First-principles data

r2SCAN meta-GGA gives tetragonal Mg3Y5 in P4/mmm a ρλ along the worst axis of 126 ×10⁻¹⁶ Ω m². r2SCAN meta-GGA predicts that K4Pa3NpN8 in R-3m has an electron mass m* in the basal (ab) plane of 4.6 mₑ and an effective mass of electrons along the crystallographic c axis of 21 mₑ. r2SCAN meta-GGA gives Cu2FeSn3S8 in R-3m (at 300 K) a cubic-to-harmonic force ratio in percent at classical thermal displacements of 19, a four-phonon share of heat-carrying phonon scattering in per cent of 13 and a coherence contribution to lattice thermal conductivity in percent of 7. HSE06 hybrid DFT predicts that an In antisite on the Sr site (In(Sr)) in orthorhombic In2SrS4 in Fddd (site 16f at 0.12 0.37 0.12) has a (+/0) defect level above the top of the valence band of 1.45 eV, a (+/0) defect level below the bottom of the conduction band of 1.77 eV, a (0/−) defect level above the top of the valence band of 1.71 eV and a (0/−) defect level below the bottom of the conduction band of 1.50 eV.